{"compound": "BaHo2PdO5", "space_group": "P4/mbm", "system": "temperature: 300", "method": "r2SCAN", "lattice thermal conductivity along the most conductive direction at 300 K (BTE, r2SCAN) [W/(m K)]": 3.82, "average lattice thermal conductivity κL at 300 K without isotope scattering (Boltzmann transport equation, r2SCAN) [W/(m K)]": 3.17, "Γ_4ph/Γ_total of heat-carrying phonons at 300 K (r2SCAN, BTE) [%]": 8.0, "phonon MFP at 50% of cumulative κL at 300 K from the Boltzmann transport equation with r2SCAN [nm]": 10.2, "phononic thermal conductivity κph parallel to the crystallographic a axis at 300 K from the BTE at the r2SCAN level [W/(m K)]": 2.83, "lattice thermal cond. κ_latt ∥ b (T = 300 K, r2SCAN, Boltzmann eq.) [W/(m K)]": 2.83}
{"compound": "Ba2LaAg5Se6", "space_group": "C2/m", "method": "r²SCAN+rVV10", "mean Bader atomic volume of silver [Å^3]": 20.9, "mean Bader atomic volume of barium [Å^3]": 27.1, "mean Bader atomic volume of lanthanum [Å^3]": 21.7, "mean Bader atomic volume of selenium [Å^3]": 30.5}
{"compound": "ScIrSi3", "space_group": "I4mm", "method": "r2SCAN", "interband imaginary permittivity ε″ at 3 eV": 15, "interband imaginary permittivity ε″ at 5 eV": 9.7}
{"compound": "Rb3ScSb2Te6", "space_group": "C2/m", "method": "r²SCAN+rVV10 shifted to the HSE06 gap", "refractive index at 589 nm normal to the ab plane": 3.38, "nb(589 nm)": 4.06, "refractive index along the a axis at 589 nm": 4.19}
{"compound": "Fm-3m CdO(100) on P-3m1 BaMg2Bi2(10-11)", "method": "r²SCAN+rVV10", "work of separation W_sep [J/m2]": 0.99, "shortest nearest-neighbor distance across the interface [Å]": 1.99}
{"compound": "PbSiO4", "space_group": "I-4", "method": "PBEsol", "E_f [eV/atom]": -1.6}
{"compound": "Lu2Au2Sn", "space_group": "P4/mbm", "system": "(211)-oriented surface", "method": "r2SCAN", "work function φ [eV]": 3.9}
{"compound": "NaGa3SnP4", "space_group": "P3m1", "method": "HSE06", "calculated minimum direct band gap [eV]": 1.71, "density [g/cm³]": 3.99, "signed distance to the hull of all other phases (positive above) [meV per atom]": 22}